Simulation summary

Task: estimate the DFT-r2SCAN result for La3PuO7 (Cmcm).
Answer: energy above hull 0.0 meV/atom, cohesive energy 6.77 eV/atom, density 7.24 g/cm³ and formation energy with spin-orbit coupling -3.630 eV/atom

Q: What does r2SCAN+rVV10 give for Sb2Te3 (antimony(III) telluride) (C2/m)?
A: The energy above hull is 0.0 meV/atom, the cohesive energy is 2.75 eV/atom, the density is 6.25 g/cm³ and the formation energy with spin-orbit coupling is -0.120 eV/atom.
Measurements on Sb2Te3 (R-3m) find a cohesive energy of 2.53 eV per atom (heats of formation) and a density of 6.44 g/cm³ (298 K). Measurements on Sb2Te3 (trigonal, R-3m) find a formation enthalpy of -57 kJ/mol.

Task: estimate the DFT-r2SCAN result for Tl2PbCu(NO2)6 (Fmmm).
Answer: energy above hull 130 meV/atom, cohesive energy 3.79 eV/atom, density 5.18 g/cm³ and formation energy with spin-orbit coupling -0.406 eV/atom

Task: estimate the r2SCAN+rVV10 result for Li2CaCeBr8 (P-1).
Answer: energy above hull 39 meV/atom, cohesive energy 3.65 eV/atom and density 3.75 g/cm³